Computed values

[optB88-vdW] La-Ag compound La₅Ag in P4/mmm, No. 123: unit cell volume (6 atoms) = 209.3 Å³, volume per atom = 34.88 Å³
[DFT-r2SCAN] Mn4Co3Al in R3m: unit cell volume (hexagonal axes, 24 atoms) = 292.6 Å³, volume per atom = 12.19 Å³
[r2SCAN+rVV10] Sr₃Ge₁₀ (strontium germanide) in R3̄m, No. 166: unit cell volume (hexagonal axes, Z = 3) = 950.8 Å³, volume per atom = 24.38 Å³
[PBEsol+D3(BJ)] SiSn in P6̄m2, No. 187: unit cell volume (4 atoms) = 104.5 Å³
[PET-OMat-S (machine-learned potential)] Ag₂AuTlTiS₄ in P4̄2m, No. 111: unit cell volume = 235.7 Å³, number of formula units Z = 1
[PET-OMat-S (machine-learned potential)] MgZn₃O₄ (magnesium zinc oxide) in Cm, No. 8: unit cell volume (32 atoms) = 395.5 Å³
[DFT-HSE06] FeB (iron monoboride) in P6̄m2, No. 187: unit cell volume = 15.64 Å³, number of atoms in the cell = 2
[DFT-PBE] K₂PdAs₂ (potassium palladium arsenide) in Cmcm, No. 63: unit cell volume = 584.0 Å³, number of formula units Z = 4
[DFT-r2SCAN] MnV2O4 in Fd-3m: unit cell volume = 607.6 Å³, number of formula units Z = 8
[DFT-r2SCAN] Ag₂ZnRuO₄ (silver zinc ruthenium oxide) in P2/m, No. 10: unit cell volume = 102.1 Å³, number of atoms in the cell = 8, volume per atom = 12.76 Å³
[DFT-PBEsol] LaScP₂ (lanthanum scandium phosphide) in R3̄m, No. 166: unit cell volume (hexagonal axes) = 265.9 Å³, number of atoms in the cell = 12
[rev-vdW-DF2] PbGeO₂ in P4/nmm, No. 129: unit cell volume (8 atoms) = 141.0 Å³
[HSE06+D3(BJ)] Ti₂TeSe₅ in Pm, No. 6: unit cell volume = 167.9 Å³, number of formula units Z = 1
[DFT-r2SCAN] Ba₂HgH₆ (barium mercury hydride) in Fm3̄m, No. 225: unit cell volume (36 atoms) = 549.4 Å³, volume per atom = 15.26 Å³
[MACE-MPA-0 (machine-learned potential)] Tl₃TaO₄ (thallium tantalum oxide) in I4̄3m, No. 217: unit cell volume = 352.9 Å³, number of formula units Z = 2
[DFT (LDA)] Pb₅Ge₃O₈ in Cm, No. 8: unit cell volume = 525.4 Å³, number of atoms in the cell = 32, volume per atom = 16.42 Å³